Computed values

* CuMgO2 in Cmmm: DFT (r2SCAN) net magnetization 0.00 μ_B/atom
* Ni$_2$VGa in Fm-3m, no. 225: vdW-DF3-opt2 net magnetization 0.00 μ_B/atom
* Ca$_2$Ga$_2$Se$_2$S$_3$ in P-3m1, no. 164: HSE06+D3 net magnetization 0.00 μ_B/atom
* CuZnPtO$_4$ in Imma, no. 74: DFT (r2SCAN) net magnetization 0.00 μ_B/atom
* UCr6P4 in P-6m2: DFT (r2SCAN) net magnetization 0.00 μ_B/atom
* Fe2In in P-3m1: hybrid DFT (HSE06) net magnetization 1.79 μ_B/atom
* Ba$_2$FePbO$_6$ in Fm-3m, no. 225, P = 9 GPa: PBEsol+U (remark: not the ground state) net magnetization 0.40 μ_B/atom
* Y3Si2Te2 in P-6m2: r²SCAN+rVV10 (remark: the magnetic order is undecided) net magnetization 0.00 μ_B/atom